Task: estimate the r²SCAN and r²SCAN+rVV10 result for CuInSiSe4 (space group I-4).
Answer: ordinary refractive index 2.756 and refractive index for polarisation parallel to the c-axis 2.738